Computed values

Co6AsP2 in Amm2 by r2SCAN -> unit cell volume 201.1 Å³, number of formula units Z 2, volume per atom 11.17 Å³
Mg2Ir2B in Cmmm by r2SCAN -> cell volume 143.1 Å³, number of atoms in the cell 10
YPd5Al4 in P4/mmm by PBEsol -> volume of the unit cell (Z = 1) 152.4 Å³
KCuZrS3 in Cmcm by r2SCAN+rVV10 -> volume of the unit cell 506.9 Å³, number of atoms in the cell 24
CoCu5 in Cmmm by vdW-DF2 -> cell volume 155.5 Å³, number of formula units Z 2
Sr2SnSe3 in P-3m1 by r2SCAN -> unit cell volume 180.1 Å³, number of atoms in the cell 6
Na4Si3Ge in Pmm2 by PBEsol -> cell volume 189.8 Å³, number of formula units Z 1
AlVBPO8 in P1 by r2SCAN -> volume of the conventional unit cell 173.8 Å³, number of atoms in the cell 12
MgAg2GeO4 in I-4 by r2SCAN -> unit-cell volume 219.7 Å³, number of formula units Z 2
CdPb2S3 in Immm by MACE-MPA-0 (machine-learned potential) -> unit cell volume 299.7 Å³, number of formula units Z 2
YSc2Si2 in P42/mnm by r2SCAN -> unit-cell volume 418.0 Å³, number of atoms in the cell 20
MnFe4CoSi4 in Cm by PBE -> unit cell volume (20 atoms) 214.2 Å³
Ir4AgCu in Amm2 by r2SCAN -> volume of the conventional unit cell 171.5 Å³, number of formula units Z 2
HfFeZn4 in F-43m by HISS -> volume of the unit cell (24 atoms) 343.0 Å³, volume per atom 14.29 Å³
TaWN2 in P-3m1 by r2SCAN -> unit cell volume 41.57 Å³, number of formula units Z 1
orthorhombic OsB2 in Pmmn by r2SCAN+rVV10 -> volume of the conventional unit cell 54.60 Å³, number of atoms in the cell 6